crystal & symmetry & method & remark & magnetic moment per formula unit [μB] \\
\hline
NbRu₂Fe & I4/mmm & r²SCAN & another spin order may be lower & 4.75 \\
trisodium orthovanadate & I-42m & r2SCAN+U & - & 0.00 \\
LiTiSi & P4/nmm & r²SCAN & - & 0.00 \\
PbThF₆ & Pc & r2SCAN+rVV10 & - & 0.00 \\